DFT results

When the N_{S} defect in ordered BaSe1.5S0.5 [P1, #1] (16.7% N) is calculated with PBEsol, the net spin magnetisation per cell is 1 μ_B and the max. atomic spin moment m_s is 0.479 μ_B. When the V_{In} defect in AsIn3P2 [Cc, #9] (site 4a at 0.01 0.41 0.01) is calculated with HSE06 (remark: further charges may be stable), the (+/3−) charge transition level above the VBM is 0.96 eV and the (+/3−) charge transition level below the CBM is 0.11 eV. When La6P3Se2Te [C2/m, #12] is calculated with r2SCAN+rVV10, the elastic stiffness constant C11 is 163 GPa, the elastic stiffness constant C12 is 25.3 GPa, the elastic stiffness constant C13 is 31.0 GPa, the elastic stiffness constant C22 is 127 GPa, the elastic stiffness constant C23 is 69.6 GPa and the elastic stiffness constant C33 is 120 GPa. When ordered Cd0.75Zn0.25Te [P6_3mc, #186] is calculated with r2SCAN+rVV10, the magnetization M is 0.00 μ_B/atom. When the lanthanum tantalum nitride LaTaN2 [Pnma, #62] is calculated with r2SCAN, the average volume per atom is 14.0 A^3/atom. When the holmium silver oxide HoAgO2 [R-3m, #166] is calculated with r2SCAN, the G is 31 GPa and the elastic modulus is 87 GPa. When a (01-15)-oriented surface of ordered CdSe0.5S0.5 [R3m, #160] is calculated with r2SCAN (remark: may be polar), the specific surface energy is 0.57 J/m2. When a (11-1)-oriented surface of lithium magnesium oxide Li10Mg2O7 [C2/m, #12] is calculated with r2SCAN (remark: on (11−1), next to Li and O), the ΔE‡_diss from H2(g) (r²SCAN) is 0.24 eV, the r2SCAN H2* dissociation barrier is 0.34 eV and the r2SCAN TS energy for H2 dissociation relative to the gas-phase molecule and clean surface is 0.24 eV. We ran HSE06 on the yttrium scandium selenide YSc5Se6 [C2/m, #12] and found that its theoretical bandgap energy is 0.00 eV. We ran r2SCAN on glassy (Nb2O5)0.399(SiO2)0.551(Bi2O3)0.051 (remark: a learned potential made the glass) and found that its total dielectric constant (electronic + ionic) is 13.197. When the Mg-Ag-Ga compound MgAg2Ga6 [P6/mmm, #191] is calculated with r2SCAN, the V_zz at the Mg nucleus is -0.26 ×10²¹ V/m², the asymmetry parameter of the electric field gradient at Mg is 0.00, the unsigned quadrupole coupling constant (QCC) of Mg is 1.27 MHz, the max. NQR freq. (Mg) is 0.382 MHz, the V_zz at the Ag nucleus is -2.39 ×10²¹ V/m² and the asymmetry parameter of the electric field gradient at Ag is 0.00. We ran r2SCAN on the neutral V_{O} defect in lanthanum zinc oxide La2ZnO4 [Pnma, #62] (site 4c at 0.25 0.25 0.04, O-rich) and found that its unrelaxed defect formation energy is 5.03 eV and its ΔM_net is 0.0 μ_B. We ran r2SCAN+U on the rubidium mercury plutonium oxide Rb2HgPu3O12 [P-1, #2] and found that its saturation magnetisation μ_0M_s is 0.074 T. We ran r2SCAN+rVV10 on Bi2ITe [R-3m, #166] and found that its N(E_F) including spin-orbit coupling is 0.11 per eV per atom. We ran r2SCAN+SOC on a (11-20)-oriented surface of Au-Ag-Cu-In compound AuAgCuIn [P3m1, #156] (7.5 Å film) and found that its DOS near E_F (about ±0.2 eV) is 0.333 states/eV per atom. We ran r2SCAN+U on NiO6RbS2 [R-3, #148] and found that its formation energy is -1.43 eV/atom.